Computed values

r²SCAN run on NbRu3Ba4O12 (No. 166) finished: unit-cell volume (hexagonal axes, Z = 3) = 825.0 Å³
HSE06 run on SrMg2F6 (Fm-3m) finished: unit-cell volume (Z = 4) = 478.8 Å³
PBE run on NbLi2AsO6 (No. 146) finished: unit-cell volume (hexagonal axes, Z = 3) = 325.2 Å³
r²SCAN run on rock-salt SrS finished: unit-cell volume = 221.1 Å³, number of formula units Z = 4, volume per atom = 27.63 Å³
r²SCAN run on Pt5W (No. 123) finished: unit-cell volume (Z = 1) = 92.20 Å³, volume per atom = 15.37 Å³
PBE+U run on Cu2Mn3NbO8 (P63mc) finished: unit-cell volume = 322.0 Å³, number of formula units Z = 2
r²SCAN run on Ni2Sc3Mg2 (No. 65) finished: unit-cell volume (Z = 2) = 272.4 Å³
BEEF-vdW run on PtTa (No. 123) finished: unit-cell volume (2 atoms) = 33.13 Å³
r²SCAN run on InLa8Mg2 (No. 12) finished: unit-cell volume (22 atoms) = 755.7 Å³, volume per atom = 34.35 Å³
LDA run on CaNaSeCl (No. 160) finished: unit-cell volume (hexagonal axes, Z = 3) = 282.1 Å³
PBEsol run on Al3FePt2Hf3 (No. 189) finished: unit-cell volume = 148.4 Å³, number of formula units Z = 1, volume per atom = 16.49 Å³
r²SCAN run on MgScSi (No. 63) finished: unit-cell volume (12 atoms) = 240.5 Å³
PBEsol run on Al5Zn3 (No. 166) finished: unit-cell volume (hexagonal axes) = 372.6 Å³, number of formula units Z = 3
GFN1-xTB (tight binding) run on zinc-blende SiGe finished: unit-cell volume = 185.1 Å³, number of formula units Z = 4, volume per atom = 23.14 Å³
MACE-MPA-0 (machine-learned potential) run on Hf4ZnPbC2 (P-6m2) finished: unit-cell volume = 137.2 Å³, number of atoms in the cell = 8
r2SCAN+rVV10 run on Ga7Rb2Te (No. 166) finished: unit-cell volume (hexagonal axes, Z = 12) = 3395 Å³, volume per atom = 28.29 Å³